Computed values

At the r²SCAN + SOC level, SrFeCuAs2 [I-4m2] shows an anisotropy energy E_ani of 0.019 meV per magnetic atom.

According to DFT-r2SCAN, Na₂SrPuO₄ [P2/m] has a volume per atom of 15.0 Å^3/atom.

According to DFT-r2SCAN, WPt₅Cu₂ [I4/mmm] has an intensity reflection coefficient at 450 nm of 63 %, an intensity reflection coefficient at 550 nm of 62 %, an intensity reflection coefficient at 633 nm of 65 % and an intensity reflection coefficient at 650 nm of 65 %.

At the DFT-r2SCAN level, Cu₃VTe₃Se [R3m] shows a principal EFG component Vzz at the Cu site of -1.41 ×10²¹ V/m², a η of the EFG at Cu of 0.00, a size of the Cu NMR quadrupolar coupling CQ of 7.50 MHz, a maximum copper nuclear quadrupole resonance (NQR) frequency of 3.75 MHz, a principal EFG component Vzz at the V site of -0.68 ×10²¹ V/m² and a η of the EFG at V of 0.00.

At the DFT-r2SCAN level, the (10-10) surface of ZrAgAl [P-6m2] (ending in half a plane of Ag over Al) shows a vacuum work function of 3.90 eV.

According to r²SCAN+rVV10, Cs₃TlIn₂Br₆ [C2/m] has a volume per atom of 41.0 Å^3/atom.

At the DFT-r2SCAN level, YSc₂In₃Te₄S₂ [C2] shows a directional harmonic mean hole mass ⟨1/mh*⟩⁻¹ of 0.342 m_0 and a highest Γ-point phonon frequency of the simulation cell of 275.9 cm⁻¹.

At the PET-OMAD-S+D3(BJ) (machine-learned potential) level, orthorhombic lanthanum scandium oxide shows a highest Γ-point phonon frequency of the simulation cell of 639.8 cm⁻¹.